Calculated properties

WC gives Ti4CO3 (Pm-3m, cubic) a conventional cell volume (8 atoms) of 77.08 Å³ and a volume per atom of 9.635 Å³.